First-principles data

* Ga3AlO6 in P-1: r2SCAN meta-GGA volume of the conventional unit cell (20 atoms) 203.4 Å³, volume per atom 10.17 Å³
* Hf2ZrVSe8 in P-3m1: rVV10 volume of the conventional unit cell (12 atoms) 295.4 Å³
* Nb2MoAu in P4/mmm, No. 123: r2SCAN meta-GGA volume of the conventional unit cell 68.96 Å³, number of atoms in the cell 4
* YBr3 in P63/mmc: r2SCAN+rVV10 volume of the conventional unit cell 300.8 Å³, number of formula units Z 2, volume per atom 37.60 Å³
* TaMoTe4 in Pmn2_1, No. 31: r2SCAN+rVV10 volume of the conventional unit cell (Z = 2) 312.5 Å³
* TiTa2NbS8 in P2/m, No. 10: r2SCAN+D3(BJ) volume of the conventional unit cell (12 atoms) 231.4 Å³
* Sc2GeS4 in R-3m, No. 166: MACE-MPA-0+D3(BJ) (machine-learned potential) volume of the conventional unit cell (hexagonal axes, Z = 3) 454.0 Å³
* Sr2Ta5O9 in P4/mmm, No. 123: r2SCAN meta-GGA volume of the conventional unit cell 205.9 Å³, number of formula units Z 1
* TaNiGa in P-6m2, No. 187: r2SCAN meta-GGA volume of the conventional unit cell (3 atoms) 42.31 Å³
* Mg2Pb3S3Se2 in Imm2, No. 44: r2SCAN meta-GGA volume of the conventional unit cell 488.3 Å³, number of atoms in the cell 20
* KO3At in R3c, No. 161: PET-MAD-S 1.6 (machine-learned potential) volume of the conventional unit cell (hexagonal axes) 512.0 Å³, number of formula units Z 6
* HfSe3 in P2_1/m, No. 11: r2SCAN meta-GGA volume of the conventional unit cell 195.9 Å³, number of formula units Z 2, volume per atom 24.49 Å³
* KAsSeTe in R3m, No. 160: HSE06 hybrid DFT volume of the conventional unit cell (hexagonal axes) 347.1 Å³, number of formula units Z 3, volume per atom 28.92 Å³
* Cu23ZnThAs7S32 in Cm, No. 8: r2SCANh volume of the conventional unit cell (Z = 2) 2367 Å³, volume per atom 18.49 Å³
* ZrAgGa2 in P4/mmm, No. 123: r2SCAN+SOC volume of the conventional unit cell (4 atoms) 70.00 Å³
* Ag2PdO2 in Immm, No. 71: B3LYP volume of the conventional unit cell 150.7 Å³, number of atoms in the cell 10
* LaScHfPt2 in I-4m2, No. 119: r2SCAN meta-GGA volume of the conventional unit cell 229.0 Å³, number of formula units Z 2
* AgHg2Cu3 in P-3m1, No. 164: HSE06 hybrid DFT volume of the conventional unit cell 95.71 Å³, number of formula units Z 1
* Ca2Rh3 in Immm, No. 71: PET-OMat-S (machine-learned potential) volume of the conventional unit cell 205.5 Å³, number of formula units Z 2
* γ-MnS in P63mc: r2SCAN meta-GGA volume of the conventional unit cell (4 atoms) 85.56 Å³, volume per atom 21.39 Å³
* Rb3Li2I5 in Immm, No. 71: MACE-MPA-0 (machine-learned potential) (remark: doubtful: the cell's symmetry or starting geometry may have kept it from a lower structure) volume of the conventional unit cell 800.9 Å³, number of formula units Z 2, volume per atom 40.04 Å³
* ErIn(BO3)2 in R-3, No. 148: r2SCAN meta-GGA volume of the conventional unit cell (hexagonal axes, Z = 3) 330.0 Å³
* MnFeCo4Sn2 in P4/mmm: r2SCAN meta-GGA volume of the conventional unit cell (8 atoms) 105.4 Å³
* Nb2CrMn in Fm-3m: PET-OMat-S (machine-learned potential) volume of the conventional unit cell (16 atoms) 235.3 Å³
* FeSeS in Pmn21: r2SCAN meta-GGA volume of the conventional unit cell (Z = 2) 89.70 Å³, volume per atom 14.95 Å³
* Fe2Co4SiAs in P4/mmm, No. 123: r2SCAN meta-GGA volume of the conventional unit cell 91.76 Å³, number of atoms in the cell 8
* Sc2HfO5 in C2/c: r2SCAN meta-GGA volume of the conventional unit cell 394.2 Å³, number of atoms in the cell 32
* BaAcSiO3N in Pnma, No. 62: SCAN volume of the conventional unit cell (28 atoms) 421.1 Å³
* Sr3Ca3Pt3Ag2Au in C2, No. 5: r2SCAN meta-GGA volume of the conventional unit cell (Z = 2) 630.4 Å³
* SnZnSe2 in Pmmn: rVV10 volume of the conventional unit cell (Z = 2) 217.9 Å³, volume per atom 27.23 Å³
* GeBiSbTe4 in R3m, No. 160: DFT-LDA volume of the conventional unit cell (hexagonal axes, Z = 3) 638.4 Å³
* Ba2SnTiO6 in P4/mmm: PET-OMat-S (machine-learned potential) volume of the conventional unit cell (10 atoms) 139.1 Å³